First-principles data

[DFT-r2SCAN] Sc6Rh2In(101) slab [Immm]: surface energy = 1.35 J/m²
[DFT-r2SCAN] HgPuO4 [P2_1/c]: closest Pu–O contact distance = 1.86 Å, closest Hg–O contact distance = 2.01 Å
[DFT-r2SCAN] MgZrPd2Cu2Al2 [P-4m2] (remark: metallic, and in good metals electrons carry most of the heat): bulk modulus divided by modulus of rigidity = 3.29, speed of longitudinal sound waves = 5.11 km s⁻¹, shear-wave speed cs = 2.38 km s⁻¹, average sound velocity = 2.68 km s⁻¹, Debye characteristic temperature = 321 K, minimum phonon thermal conductivity = 0.89 W m⁻¹ K⁻¹
[HSE06 + spin-orbit coupling] C3H9Li2NO7S [P-1], holes (remark: The holes are so heavy that they may hop rather than move in bands, which the calculation assumes): thermoelectric power (TEP) at 600 K with doping of 1e+18 per cubic centimetre = 839 uV/K, thermoelectric power (TEP) at 600 K with doping of 1e+19 per cubic centimetre = 640 uV/K, thermoelectric power (TEP) at 600 K with doping of 1e+20 per cubic centimetre = 442 uV/K, thermoelectric power (TEP) at 600 K with doping of 1e+21 per cubic centimetre = 246 uV/K
[r2SCANh] Cs2LuGaO4 [I-4]: εs = 11.9
[r2SCAN+rVV10 shifted to the HSE06 gap] Rb3KAg2As2 [Pm]: long-wavelength index of refraction = 2.55, high-frequency dielectric constant = 6.50, 589 nm refractive index = 3.19, double refraction at long wavelengths = 0.387, refractive-index anisotropy at 589 nm = 0.894, direct optical absorption onset E_onset at 1 μm⁻¹ = 2.14 eV
[HSE06 + spin-orbit coupling] Y3NbO7 [P-1], n-type carriers: thermoelectric power (TEP) at 600 K with doping of 1e+18 per cubic centimetre = -709 uV/K, thermoelectric power (TEP) at 600 K with doping of 1e+19 per cubic centimetre = -511 uV/K, thermoelectric power (TEP) at 600 K with doping of 1e+20 per cubic centimetre = -314 uV/K, thermoelectric power (TEP) at 600 K with doping of 1e+21 per cubic centimetre = -130 uV/K
[rMS-RPBEl] Ta3Ru [Pm-3n]: volume = 16.8 Å3/atom
[r2SCAN+rVV10] MnPtSe4 [C2/m]: volume = 21.2 Å3/atom
[r2SCAN + spin-orbit coupling] NaCaPaO4 [Imma]: valence-band spin splitting = 0.00 meV, valence-band linear Rashba/Dresselhaus spin-splitting coefficient = 0.00 eV Å, spin splitting ΔCB = 0.00 meV, spin-splitting coefficient α for conduction electrons = 0.00 eV Å
[DFT-r2SCAN] MnCN2 [R-3m], (01-12) surface, ending in N over MnC, from the bulk band edges: surface ionization energy = 4.62 eV
[r2SCAN+rVV10] Ba2Al2S5(110) slab [C2/c], S termination above Ba: computed surface band gap = 2.50 eV